Cd2Zn2SeS3 in C2; BEEF-vdW; volume of the conventional unit cell 387.5 Å³; number of formula units Z 2
Hf1 Ir3 in Pm-3m; r²SCAN; unit cell volume (4 atoms) 61.25 Å³
PbNi2O3 in Cmmm; r²SCAN; conventional cell volume (12 atoms) 161.7 Å³
As1 Ba4 P3 Zn2 in Cm; PBEsol; volume of the unit cell 560.5 Å³; number of formula units Z 2
AgPbMgF5 in P-1; r²SCAN; cell volume V 424.3 Å³; number of atoms in the cell 32
Nb1 Pt3 W2 in P4/mmm; r²SCAN+SOC; unit cell volume (Z = 1) 93.22 Å³
Ba6 N6 O1 Tc2 in R-3; HSE06; volume of the unit cell (hexagonal axes, Z = 3) 1003 Å³
ZrAuGa in F-43m; PBEsol (remark: doubtful: two programs disagree under PBEsol); cell volume V 240.9 Å³; number of formula units Z 4; volume per atom 20.08 Å³
Ba2 Bi1 Sb2 in Immm; MACE-MPA-0 (machine-learned potential); unit-cell volume 373.8 Å³; number of atoms in the cell 10; volume per atom 37.38 Å³
CoSi in F-43m; PET-OMat-S (machine-learned potential); unit-cell volume (Z = 4) 131.3 Å³
Br1 H2 K3 in P-3m1; LDA; unit cell volume (Z = 1) 148.3 Å³
Au2 C4 N4 Pb1 in I4/mmm; r²SCAN+rVV10; cell volume (22 atoms) 378.8 Å³
Co4 Pt1 in I4/m; r²SCAN; volume of the conventional unit cell 118.7 Å³; number of atoms in the cell 10
cubic perovskite CsCaBr3; PBE; volume of the conventional unit cell (5 atoms) 193.0 Å³
Al1 Bi2 O6 Sc1 in R3; LDA; unit cell volume (hexagonal axes) 359.8 Å³; number of formula units Z 3
Cd3 F8 Sr1 in Pm-3m; PW91; conventional cell volume (12 atoms) 172.7 Å³
Al2 Ba1 Te4 in P4/nbm; r²SCAN; volume of the unit cell 504.7 Å³; number of formula units Z 2
Al1 In1 Pd6 in Fm-3m; PBEsol; volume of the unit cell 479.4 Å³; number of formula units Z 4; volume per atom 14.98 Å³
Mo1 N4 Nb2 Ti1 in P3m1; r²SCAN; unit-cell volume (8 atoms) 82.93 Å³
Co3 La1 Si1 in P4/nmm; PBE; unit cell volume (Z = 2) 158.3 Å³
GdRu6SnC2 in Fm-3m; r²SCAN; volume of the unit cell (Z = 4) 553.6 Å³
Al4 N3 Sb1 in Cm; r²SCAN; cell volume (Z = 2) 237.6 Å³
La2C3 in I-43d; PBEsol; unit cell volume (40 atoms) 658.6 Å³
Cr1 O5 Ti1 in P-1; r²SCAN+rVV10; cell volume V 162.5 Å³; number of formula units Z 2